Calculated properties

formula & space group & system & method & remark & result \\
\hline
orthorhombic Gd$_3$AlO$_6$ (110) surface & Cmc2$_1$ & O termination above Gd, O and Al, from the bulk band edges & DFT-r2SCAN & - & surface ionization potential (IP) 5.28 eV \\
Y3Fe4CmO12 & Pm & - & DFT-HSE06 & - & magnitude of the largest Cm magnetic moment within an atomic sphere 6.38 Bohr magnetons; maximum magnitude of the atomic-sphere moment μ(Fe) 3.98 Bohr magnetons \\
monoclinic Sc$_4$Bi$_2$SbTe & P2/m & - & r²SCAN+rVV10 & - & density of electronic states at ε$_F$ 0.31 per eV per atom \\
orthorhombic CuNi$_3$O$_6$ & Cmmm & - & DFT-r2SCAN & - & magnetization M 0.10 μB/atom \\
hexagonal InTaS$_2$ & P6$_3$/mmc & - & r²SCAN+rVV10 & - & perceptual lightness L* 65; a* value 0.00; CIELAB b* -7; CIE 1976 a,b chroma 7 \\
cubic PuBe$_4$H$_{12}$ & Im$\bar{3}$ & - & DFT-r2SCAN & - & energy above hull (E$_{hull}$) 62 meV atom⁻¹; crystal binding energy relative to isolated atoms 2.87 eV atom⁻¹; crystal density 3.84 g/cm³; ΔH$_f$ (incl. SOC) -0.146 eV atom⁻¹ \\
CaBi2O5 & Pbca & - & DFT-r2SCAN & - & valence-band separation E$_{v1}$ − E$_{v2}$ 0.00 eV \\
monoclinic Cu$_2$Al$_6$O$_5$(BO$_3$)$_4$ & Cm & - & r²SCAN+U & - & atomic volume 10.9 A^3/atom \\
hexagonal BN & - & C–C complex (C$_{B}$–C$_{N}$) & DFT-HSE06 & shallow levels aren't counted & highest stable q 1 e; minimum stable charge -1 e \\
I4/mcm Ta$_5$Ge$_3$(101)/Cm ScAl$_3$N$_4$(010) [wurtzite (11-20)] interface & - & - & r²SCAN+rVV10 & - & closest atomic contact across the interface 2.03 Å; dipole potential step across the interface 1.24 eV \\
orthorhombic CaLaRuNi & Amm2 & - & DFT-HSE06 & - & electronic DOS in a window of about ±0.2 eV centered on the Fermi energy 0.461 states/eV per atom; avg. Fermi velocity v$_F$ 4.308 10⁵ m/s \\
Hg3ZnAu8O16 & C2 & - & Meep, on r²SCAN+rVV10 with the gap of HSE06 & - & metalens zone efficiency at 633 nm 76 % \\
tetragonal Zn$_2$TeSe & I$\bar{4}$2d & antisite Se on the Te sublattice, in the growth that favours it most & r²SCAN+rVV10 with HSE06 band edges & - & formation energy with the Fermi level at midgap 0.03 eV \\
tetragonal FeCoAl & I4mm & - & BEEF-vdW & - & magnetization M 1.15 μB/atom \\
rhombohedral ZnInGaO$_4$ & R3m & substitutional B on the Zn site & DFT-HSE06 & further charges may be stable & trap level E$_t$ − E$_v$ (+/0) 3.00 eV; trap depth E$_c$ − E$_t$ (+/0) 0.03 eV \\
orthorhombic ZnSi & Pnma & on the lattice of MgSi & r²SCAN+SOC & - & electronic DOS in a window of about ±0.4 eV centered on the Fermi energy 0.260 states/eV per atom \\